Simulation summary

At the r2SCAN meta-GGA level, CuSi4P3 (Pmm2) shows a cell volume V (8 atoms) of 147.7 Å³.
At the r²SCAN+rVV10 level, B2SO6 (C2, no. 5) shows a cell volume V of 394.9 Å³, a number of formula units Z of 4 and a volume per atom of 10.97 Å³.
According to MACE-MPA-0+D3(BJ) (machine-learned potential), MgCd2Zn3S6 (Cm) has a cell volume V (24 atoms) of 522.5 Å³ and a volume per atom of 21.77 Å³.
At the PET-MAD-S 1.6 (machine-learned potential) level, RbK2P (Fm-3m, no. 225) shows a cell volume V of 509.6 Å³ and a number of formula units Z of 4.
According to r²SCAN+U, Ca2MnO3 (Pmmn, no. 59) has a cell volume V (12 atoms) of 153.7 Å³.
According to r²SCAN+rVV10, RbAlMoI7 (C2/m) has a cell volume V (40 atoms) of 1579 Å³.
At the r2SCAN meta-GGA level, Sc2Pt4GaGe (Amm2) shows a cell volume V (Z = 2) of 265.1 Å³.
At the DFT-LDA level, InAlO3 (Pm-3m) shows a cell volume V of 48.48 Å³ and a number of formula units Z of 1.
At the DFT-LDA level, Sc4AuCu2Zn (R-3m, no. 166) shows a cell volume V (hexagonal axes, Z = 3) of 400.3 Å³.
At the DFT (PBEsol) level, NbVW (Imma, no. 74) shows a cell volume V of 191.1 Å³ and a number of formula units Z of 4.
At the HSE06 hybrid DFT level, MgCd2Hg2S5 (I-4m2, no. 119) shows a cell volume V of 501.5 Å³ and a number of formula units Z of 2.
According to r²SCAN+D3(BJ), TiAs2O6F2 (P-3, no. 147) has a cell volume V (Z = 1) of 152.6 Å³.
At the PET-OMat-S (machine-learned potential) level, Fe5CoPd2Pt2 (Pmm2, no. 25) shows a cell volume V (Z = 1) of 134.3 Å³.
According to r2SCAN meta-GGA, CsKPtP2 (Cmcm, no. 63) has a cell volume V (Z = 4) of 571.0 Å³.
According to r2SCAN meta-GGA, RbCoF6 (R-3m, no. 166) has a cell volume V (hexagonal axes, 24 atoms) of 361.3 Å³ and a volume per atom of 15.06 Å³.
At the DFT (PBEsol) level, Nb3Zn (Pmm2, no. 25) shows a cell volume V (4 atoms) of 67.29 Å³.
According to optB88-vdW, elpasolite K2NaInF6 has a cell volume V (40 atoms) of 635.0 Å³.
According to HSE06 hybrid DFT, Pd3NiSi2 (P-4m2, no. 115) has a cell volume V of 86.86 Å³ and a number of formula units Z of 1.
According to SevenNet-l3i5 (machine-learned potential), MgCd2Zn2Te5 (Imm2, no. 44) has a cell volume V (20 atoms) of 664.1 Å³ and a volume per atom of 33.20 Å³.
According to SevenNet-l3i5+D3(BJ) (machine-learned potential), lapieite (CuNiSbS3) (remark: doubtful: it relaxed to a cell whose proportions differ from the given one's by over 8%) has a cell volume V of 423.3 Å³ and a number of formula units Z of 4.
According to DFT (PBEsol), RbKGa2H8 (Cmmm, no. 65) has a cell volume V of 290.1 Å³ and a number of atoms in the cell of 24.
According to r2SCAN meta-GGA, CaBiRh2O6 (R3, no. 146) has a cell volume V (hexagonal axes) of 357.0 Å³, a number of formula units Z of 3 and a volume per atom of 11.90 Å³.
According to HSE06 hybrid DFT, dimagnesium tricarbide (C2/m, no. 12) has a cell volume V of 108.0 Å³ and a number of formula units Z of 2.
At the r2SCAN meta-GGA level, BaAgSb (P6_3/mmc, no. 194) shows a cell volume V of 191.0 Å³ and a number of formula units Z of 2.